First-principles data

Calculations on Sc$_2$WNiOs$_4$B$_2$ (P4/mbm, tetragonal) with GGA-PBEsol yield a net magnetic moment μ of 0.00 μB per atom.
With r2SCAN+rVV10 with HSE06 band edges, we obtain for a $\mathrm{V_{As}}$ center in AsP$_5$ (Cm, monoclinic) (optimal growth conditions for forming the defect) a formation energy at the VBM for charge state 0 of 1.75 eV and a formation energy at the VBM for charge state -1 of 1.80 eV.
Calculations on Ru$_2$B$_3$ (P6$_3$/mmc, hexagonal) with r2SCAN + SOC (remark: The undoped crystal's own electrons and holes change the coefficient by 10 μV/K or more up to 10²¹ per cm³ at 300 K, up to 10²¹ at 600 K and up to 10²¹ at 900 K, and the second set's often at heavier doping and lower temperature too. Those values hang on the overlap, and on giving electrons and holes the same relaxation time. r2SCAN can close a real gap) yield an undoped c-axis Seebeck coefficient at 600 K of 11 μV K⁻¹ and an undoped c-axis Seebeck coefficient at 900 K of 15 μV K⁻¹.
Calculations on Ba3Au4In4 (Immm) with r2SCAN meta-GGA yield an ε$_1$ at 633 nm of -9.0 and an imaginary relative permittivity (2nk) at 633 nm of 11.
Calculations on LiYAsH (P4/nmm) with r2SCAN meta-GGA yield a ⟨q$_{Bader}$⟩(Li) of 0.85 e, a ⟨q$_{Bader}$⟩(Y) of 1.86 e, a ⟨q$_{Bader}$⟩(As) of -1.99 e and a ⟨q$_{Bader}$⟩(H) of -0.72 e.
Calculations on CsPdO$_6$Br (P312, trigonal) with HSE06 hybrid DFT yield a computed lowest direct bandgap of 3.259 eV.
With r2SCAN meta-GGA, we obtain for SrTiGeO$_5$ (P2$_1$/c, monoclinic) an effective mass m$_n$* for electrons 3° away from the c axis of 0.95 m0, an electron effective mass m$_e$* along the b direction of 2.1 m0 and an electron effective mass at 3° from the normal to the bc plane of 3.3 m0.
With r2SCAN meta-GGA, we obtain for Rb$_2$HOBr (P2$_1$/m, monoclinic) (+1% [001] uniaxial strain, lateral dimensions fixed) a mean distance to the closest neighbouring atom of 2.145 Å, a minimum first-shell coordination distance d$_{min}$ of Br of 3.188 Å and a longest Br–neighbour distance in the first coordination sphere of 3.934 Å.
With r2SCAN meta-GGA, we obtain for Zr$_3$Rh$_2$PdZn$_2$Al (Amm2, orthorhombic) an unscreened Drude plasma frequency ħω_p of 3.41 eV, a minimum principal-axis bare plasma energy ħω_p,min of 2.81 eV, a lowest plasmon energy of 14.67 eV, a solar absorptance of an opaque sample of 41 %, a daylight transmittance of a 10 nm film of 19 % and a width of the hyperbolic frequency range of 0.00 eV.
Calculations on Ba$_3$Pb(BO$_3$)$_3$ (R-3, rhombohedral) with r2SCAN meta-GGA yield a ⟨q$_{Bader}$⟩(Ba) of 1.63 e, a ⟨q$_{Bader}$⟩(Pb) of 1.79 e, a ⟨q$_{Bader}$⟩(B) of 2.39 e and a ⟨q$_{Bader}$⟩(O) of -1.54 e.
With r2SCAN+U, we obtain for BiMg2CrO6 (Cmcm) an E$_{hull}$ of 58 meV per atom, a theoretical density of 5.10 g/cm3 and an energy of formation including the spin-orbit interaction of -2.162 eV/atom.
Calculations on Ag2CuZnF6 (P21/c) with HSE06 hybrid DFT yield a computed minimum direct band gap of 3.69 eV.
With SOGGA, we obtain for ZnInGaSe$_3$Te (P1, triclinic) an effective mass of electrons of 0.12 m0.
With r2SCAN+rVV10, we obtain for MnPd$_2$Pb (Fm-3m, cubic) a computed band gap of 0.00 eV.
With r2SCAN meta-GGA, we obtain for Gd3AlVS7 (P63) an elastic stiffness constant C$_{11}$ of 114 GPa, an elastic stiffness constant C$_{12}$ of 32.5 GPa, an elastic stiffness constant C$_{13}$ of 47.3 GPa, an elastic stiffness constant C$_{33}$ of 106 GPa and an elastic stiffness constant C$_{44}$ of 43.8 GPa.
With r2SCAN meta-GGA, we obtain for MgCoSb (R-3m) a N(E$_F$) of 0.47 per eV per atom.
Calculations on a $\mathrm{Y_{i}}$ center in YF$_3$ (P-3c1, trigonal) (optimal growth conditions for forming the defect) with r2SCAN with HSE06 band edges yield a formation energy at the VBM for charge state +3 of -16.55 eV, a formation energy at the VBM for charge state +2 of -9.62 eV, a formation energy at the VBM for charge state +1 of -2.33 eV, a formation energy at the VBM for charge state 0 of 5.92 eV and a formation energy at the VBM for charge state -1 of 14.39 eV.
With r2SCAN shifted to the HSE06 gap, we obtain for Ag$_2$ZnZr$_2$F$_{14}$ (C2/m, monoclinic) a refractive index (589 nm, 31° from c) of 1.51, a RI at 589 nm (along b) of 1.74 and a 589 nm refractive index along an indicatrix axis inclined at 30° to a of 2.10.
With r2SCAN meta-GGA, we obtain for Mg$_5$Rh$_4$Ga$_2$ (P-1, triclinic) a C$_{abs}$/V of a small sphere in water (400–700 nm) of 19 μm²/μm³ and a C$_{abs}$/V of a small sphere in water (700–1350 nm) of 5.4 μm²/μm³.
With r2SCAN meta-GGA, we obtain for TiAgZn$_2$ (P4/mmm, tetragonal) a worst-axis ρ$_{0λ}$ of 26.7 ×10⁻¹⁶ Ω m².
Calculations on ScMgPd$_6$ (P4/mmm, tetragonal) with PET-MAD-S 1.6 (machine-learned potential) (remark: without LO-TO splitting) yield a maximum zone-center phonon frequency (no LO-TO splitting) of 252 cm^-1.
With SevenNet-0+D3(BJ) (machine-learned potential), we obtain for ordered Mg$_{0.2}$Hg$_{0.8}$S (P3m1, trigonal) (P3m1-type order, 20% pairs of dissimilar atoms) a ΔE$_f$ of -0.45 eV/atom.
With r2SCAN with HSE06 band edges, we obtain for a $\mathrm{V_{Ag}}$ center in La$_3$AgO$_6$ (P2/m, monoclinic) an ε(2+/3+) − E$_v$ of 1.02 eV, an E$_c$ − ε(2+/3+) of 1.45 eV, an ε(-/0) − E$_v$ of 1.47 eV, an E$_c$ − ε(-/0) of 0.99 eV, an ε(3-/-) − E$_v$ of 1.68 eV and an E$_c$ − ε(3-/-) of 0.79 eV.
Calculations on the $\mathrm{V_{Ga}}$-$\mathrm{C_{N}}$ associate in wurtzite GaN with HSE06 hybrid DFT (remark: C_N–v_Ga(+2) can rearrange into a lower defect; C_N–v_Ga can rearrange into a lower defect) yield a pair binding energy (> 0 is attractive) for ($\mathrm{C_{N}}$-$\mathrm{V_{Ga}}$)$^{2+}$ from $\mathrm{C_{N}}^{+}$ + $\mathrm{V_{Ga}}^{+}$ of 5.27 eV.